First-principles data

crystal; space group; functional; result
Ba3Mn2ZrO9; P63/mmc; r2SCAN+U; net magnetic moment 0.00 μB/atom
Ag4ScSr2YZn2; C222, no. 21; HSE; density of states within about 0.2 eV of the Fermi level 0.691 states/eV per atom